Within DFT-PBEsol, AsO3Ru in No. 160 is found to have a unit cell volume (hexagonal axes, Z = 3) of 191.6 Å³.
NaAlNH in P63mc was studied in DFT (r2SCAN), where its cell volume V (8 atoms) equals 90.16 Å³.
Ca2Mg2AgAu3Zn2 in C2 was studied in BEEF-vdW, where its unit cell volume equals 446.8 Å³ and its number of formula units Z equals 2.
Hg2SeTe in No. 122 was studied in r2SCAN+rVV10, where its cell volume equals 508.2 Å³ and its number of formula units Z equals 4.
Within DFT-PBE, ottemannite (S3Sn2) is found to have a unit-cell volume (20 atoms) of 511.2 Å³.
Within DFT (r2SCAN), CuKS3Zr in No. 63 is found to have a unit cell volume (24 atoms) of 519.1 Å³.
ScPdZn in Cmcm was studied in DFT-PBEsol, where its unit-cell volume equals 200.1 Å³ and its number of formula units Z equals 4.
Within DFT (r2SCAN), CaCuGe2Zn in No. 119 is found to have a conventional cell volume of 180.2 Å³ and a number of atoms in the cell of 10.